Formula & Space group & Case & Method & Surface energy [J/m2] \\
\hline
Cs₂InAsTe & Ima2 & (010) surface & r²SCAN+rVV10 & 0.19 \\